Simulation summary

## Sr6PuO8 in Fm-3m
r²SCAN results
enthalpy of formation: -3.08 eV/atom

## trigonal CaZn₂N₂ in P3̄m1, trigonal
r²SCAN+D4 results
enthalpy of formation: -0.59 eV/atom

## monoclinic ordered Zr₀.₅Ti₀.₅Ag₄ in C2/m, monoclinic
PBEsol results
enthalpy of formation: -0.02 eV/atom

## gupeiite (Fe₃Si)
OFR2 results
enthalpy of formation: -0.29 eV/atom
observed: formation enthalpy -93.8 kJ/mol (298 K)

## Y3Sb2As in I4/mmm
r²SCAN+rVV10 results
enthalpy of formation: -1.51 eV/atom

## InTa3O9 in P21/m
r²SCAN+rVV10 results
enthalpy of formation: -2.87 eV/atom

## NpCoGe2 in Cmcm
r²SCAN results
enthalpy of formation: -0.50 eV/atom

## orthorhombic Ni₄InSi in Pmc2₁, orthorhombic
r²SCAN results
enthalpy of formation: -0.26 eV/atom

## cubic SrMgIn₂ in Fm3̄m, cubic
PET-OMAD-S (machine-learned potential) results
enthalpy of formation: -0.31 eV/atom

## rhombohedral In₅Al₂As₄P₃ in R3m, rhombohedral
SevenNet-l3i5 (machine-learned potential) results
enthalpy of formation: -0.30 eV/atom

## cubic Li₂CuAs in F4̄3m, cubic
r²SCAN results
enthalpy of formation: -0.54 eV/atom

## monoclinic Hf₂ZrTi₃N₆ in C2/m, monoclinic
r²SCAN+rVV10 results
enthalpy of formation: -1.98 eV/atom

## InTaSe4 in P2/c
LDA results
remark: doubtful: it includes the strain energy of another functional's geometry
enthalpy of formation: -0.50 eV/atom

## cubic TiWCr₂ in Fm3̄m, cubic
r²SCAN results
enthalpy of formation: 0.10 eV/atom

## monoclinic In₃Al₃SeSTe₄ in Cm, monoclinic
r²SCAN results
remark: doubtful: it includes the strain energy of another functional's geometry
enthalpy of formation: -0.54 eV/atom

## LiY2RuO6 in P21/c
r²SCAN results
enthalpy of formation: -2.79 eV/atom